First-principles data

Crystal & Space group & Method & Result \\
\hline
SnPb7S4Se4 & #65 & MACE-MPA-0 (machine-learned potential) & volume of the unit cell 913.4 Å³; number of formula units Z 2 \\
Al3Pt4ErSr2 & #115 & PET-OMat-S (machine-learned potential) & volume of the unit cell (Z = 1) 216.2 Å³ \\
TlRhGeSeS3 & R-3 & r²SCAN & volume of the unit cell (hexagonal axes, Z = 6) 1105 Å³ \\
Ti6GaN & R-3 & LAK & volume of the unit cell (hexagonal axes, 24 atoms) 377.3 Å³ \\